Calculated properties

Ni6CrO8 (Fm-3m) was studied in r²SCAN+U+rVV10 (remark: the magnetic order is undecided), where its total magnetic moment per atom equals 0.13 μB/atom. HgIr2O6 (C2/m) was studied in r²SCAN, where its total magnetic moment per atom equals 0.00 μB/atom.